DFT results

formula  symmetry  functional  me* in the ab plane [mₑ]  electron m* (∥ c) [mₑ]
Np1 O12 Ta4  I4/mmm  r²SCAN  23  12